First-principles data

trigonal KAgSO₄ in P31c by r2SCAN meta-GGA → conduction-band density-of-states effective mass 0.60 mₑ, effective DOS N_c (T = 300 K) 1.2e+19 cm^-3, energy offset of the second conduction band from the first 0.92 eV, m_h* 3.0 mₑ, m_dh* 12 mₑ, hole effective density of states (Nv) at room temperature 1e+21 cm^-3
hexagonal Ti₅NiSb₃ in P6₃/mcm by r2SCAN meta-GGA → volume per atom 17.3 Å³ per atom
tetragonal Mg₂Co₂Si in P4/mbm by r2SCAN meta-GGA → number of electrons in occupied 3d states per Co atom 8.1, mean energy of the filled cobalt 3d states measured from the Fermi level -2.36 eV, number of electrons in occupied 3p states per Si atom 3.5, mean energy of the filled silicon 3p states measured from the Fermi level -4.21 eV
monoclinic TlCu₃O₂ in P2 by r2SCAN+rVV10+SOC → volume per atom 15.6 Å³ per atom
hexagonal SrMgSn in P-62m by r2SCAN meta-GGA → bulk modulus B_0 39 GPa
CaFe2O4-type BaLa₂O₄, neutral O vacancy, O-rich chemical potential, lattice site 4c, frac. coords. [0.37, 0.25, 0.52] by r2SCAN meta-GGA → defect formation energy 6.70 eV
tetragonal Co₄Ni₅ in I4/mmm by r2SCAN meta-GGA → reflectance at 450 nm 65 %, reflectance at 550 nm 65 %, reflectance at 633 nm 67 %, reflectance at 650 nm 68 %
SiO₂ on Si₀.₇₅Ge₀.₂₅(001) with F incorporated interstitially at the interface, 1.66·10¹⁴ at./cm² by r2SCAN meta-GGA (remark: another sort of site lies lower; energies inside the insulator are largely the cost of charging the slab; a lone dopant may differ; an idealized interface; this method failed its lab check) → relative energy of an interstitial in the bulk of Si₀.₇₅Ge₀.₂₅ (main interface site as zero) 1.57 eV, substitutional site energy on the O site at the interface, relative to the main interface site -0.26 eV, energy difference, interfacial interstitial minus principal interface site 0.00 eV, relative energy of an interstitial in the bulk of SiO₂ (main interface site as zero) 2.27 eV, energy at the O site in bulk SiO₂ relative to the main interface site 0.81 eV
cubic ZrRuFeSi in F-43m by AM05 → lowest ω_opt(Γ) (< 0 if imaginary) 240.3 cm⁻¹
SrZrN2 in R-3m by r2SCAN meta-GGA → Frohlich constant for electrons 0.875, E_b (electron polaron) 57 meV, polaron-renormalized electron effective mass 0.34 mₑ, Fröhlich polaron coupling constant for holes 1.13, h⁺ polaron binding energy 73 meV, hole-polaron mass m_pol 0.67 mₑ
Fm-3m Al(110) on P-4m2 InGaP₂(112) [zincblende (110)] by r2SCAN+rVV10 → shortest distance across the interface 2.36 Å, interface dipole (ID) -0.60 eV
rhombohedral Na₄NiMn₃S₈ in R-3m by r2SCAN meta-GGA → E_f -1.03 eV atom⁻¹
C16H20N6O8Zn in P-1 by r2SCAN+rVV10 → V_zz at the Zn nucleus -4.12 ×10²¹ V/m², EFG asymmetry parameter η at the Zn site 0.49, absolute value of the nuclear quadrupole coupling constant of zinc 12.2 MHz, frequency of the uppermost Zn NQR line 3.50 MHz
tetragonal La₂Pd₂Pt₄P in I4/mmm by r2SCAN meta-GGA → λ_dip (reflectance) 500 nm, reflectance at the local minimum of the reflection spectrum 42 %
monoclinic Ba₃B₁₀O₁₇Br₂ in C2/c by r2SCAN meta-GGA → conduction-band density-of-states effective mass 0.58 mₑ, effective DOS N_c (T = 300 K) 1.1e+19 cm^-3, energy offset of the second conduction band from the first 0.06 eV, m_h* 12 mₑ, m_dh* 7.8 mₑ, hole effective density of states (Nv) at room temperature 5.4e+20 cm^-3
monoclinic YPd₄Pt in C2/m by r2SCAN meta-GGA → (ρλ)_max (worst transport axis) 18.5 ×10⁻¹⁶ Ω m²
monoclinic BaPb₂CdBr₈ in P2/m by r2SCAN+rVV10 → E_f -1.35 eV atom⁻¹
hexagonal Hf₃CoGa₃Ge₂ in P-62m by r2SCAN meta-GGA → V_zz at the Hf nucleus -5.83 ×10²¹ V/m², EFG asymmetry parameter η at the Hf site 0.12, absolute value of the nuclear quadrupole coupling constant of hafnium 475 MHz, frequency of the uppermost Hf NQR line 102 MHz, V_zz at the Co nucleus 0.50 ×10²¹ V/m², EFG asymmetry parameter η at the Co site 0.00
monoclinic LaPtGe₃ in P2/m by r2SCAN meta-GGA → La 5d partial density of states at the Fermi level per eV per La atom 0.45, La 4f partial density of states at the Fermi level per eV per La atom 0.074, Pt 5d partial density of states at the Fermi level per eV per Pt atom 0.18, Ge 4s partial density of states at the Fermi level per eV per Ge atom 0.033, Ge 4p partial density of states at the Fermi level per eV per Ge atom 0.20
monoclinic Ti₂Ta₄N₃ in Cm by PET-OMAD-S (machine-learned potential) → lowest ω_opt(Γ) (< 0 if imaginary) 114.5 cm⁻¹
Ti3Ni2Pd in P4/mmm by r2SCAN meta-GGA → G 55.6 GPa, Young's modulus (Y) 149 GPa, Poisson's coefficient ν 0.34, theoretical density 7.17 g/cc, modulus of hydrostatic compression 157 GPa, Ranganathan–Ostoja-Starzewski anisotropy index 0.08
orthorhombic CaPtIn₂ in Cmcm by PBEsol + SOC → unscreened plasma energy ħω_pl 4.5 eV, Fermi velocity v_F (rms) 0.64 ×10⁶ m/s, D(E_F) including both spins 0.42 per eV per atom, electron-phonon interaction constant λ_el-ph 0.29, electron–phonon transport coupling constant λ_tr 0.29, energy below which phonons contribute 50% of the transport coupling constant λ_tr 12 meV
tetragonal Pb₃MgSe₄ in P4/mmm by DFT (PBEsol) → lowest ω_opt(Γ) (< 0 if imaginary) -71.43 cm⁻¹
α-Al2O3 in R-3c, C on Al's site next to La on Al's site by HSE06 hybrid DFT → (+2/+1) thermodynamic transition level above the valence band edge 1.12 eV, (+2/+1) thermodynamic transition level below the conduction band edge 6.99 eV, (+1/0) thermodynamic transition level above the valence band edge 4.51 eV, (+1/0) thermodynamic transition level below the conduction band edge 3.60 eV, (0/-1) thermodynamic transition level above the valence band edge 5.13 eV, (0/-1) thermodynamic transition level below the conduction band edge 2.98 eV
Cmcm MgTi₂O₅(001)/P-3m1 Nd₂O₃(0001) heterointerface by r2SCAN+rVV10 with HSE06 band edges (remark: 4f levels left out) → valence band step from Nd₂O₃ to MgTi₂O₅ -0.737 eV, conduction band step from Nd₂O₃ to MgTi₂O₅ -1.56 eV
I4/mmm Ba₂ZnN₂(001)/P6₃/mmc MoSe₂(0001) heterointerface, lattice match 2 by r2SCAN+rVV10 with HSE06 band edges → valence band step from MoSe₂ to Ba₂ZnN₂ 0.694 eV, conduction band step from MoSe₂ to Ba₂ZnN₂ 0.477 eV
cubic HfNbZn₄ in F-43m by r2SCAN meta-GGA → unscreened Drude plasma energy 2.60 eV, energy of the lowest-lying plasmon 15.36 eV, percentage of solar radiation absorbed by an opaque slab 44 %, visible transmittance T_vis at a film thickness of 10 nm 26 %, average interband contribution to Im(ε) in the 800–2500 nm range 41
trigonal Y₆ZnGe₂S₁₄ in P3 by r2SCAN meta-GGA → position of the strongest Raman peak 370 cm⁻¹, percent of the area under the Raman spectrum due to the strongest band 22, scattering efficiency of the strongest Raman line 750 ×10⁻⁹ per cm per sr, total Raman scattering efficiency S 3500 ×10⁻⁹ per cm per sr, average electronic contribution to the dielectric constant 6.79
tetragonal LaBiO₄ in I4₁/a by r2SCAN + SOC → ratio of a-axis electrical conductivity to relaxation time at 900 K without doping 0.00055 ×10¹⁸ per Ω m s, c-axis electrical conductivity per relaxation time σ/τ of the undoped material at 900 K 0.00052 ×10¹⁸ per Ω m s
trigonal AgAl₂ in P3m1 by r2SCAN meta-GGA → (ρλ)_max (worst transport axis) 15.5 ×10⁻¹⁶ Ω m²
monoclinic Sc₆PdP₂Se₃ in C2/m by r2SCAN meta-GGA → λ_dip (reflectance) 620 nm, reflectance at the local minimum of the reflection spectrum 27 %
monoclinic ordered LiSn₀.₅Ge₀.₅S₂ in Cm by r2SCAN, averaged at 300 K, over all directions → average hole effective mass 0.67 mₑ